DFT results

Q: What does optB86b-vdW give for ThNF (R-3m, no. 166)?
A: The conventional cell volume (hexagonal axes) is 281.7 Å³, the number of atoms in the cell is 18 and the volume per atom is 15.65 Å³.

Task: estimate the r²SCAN result for hexagonal Ni2In.
Answer: unit cell volume 81.88 Å³ and number of atoms in the cell 6